DFT results

La$_{4}$Te$_{7}$ (space group P$\bar{4}$2m) by r²SCAN+rVV10 -> L* (CIELAB colour) 60, a* 1, CIELAB b* -10, C* value in CIELAB color space 10